First-principles data

tetragonal SrCa2SnO (P4/mmm) by DFT-PBEsol -> unit-cell volume 117.3 Å³, number of formula units Z 1
trigonal BaRhPO6 (P312) by DFT-PBEsol -> cell volume V (Z = 1) 119.5 Å³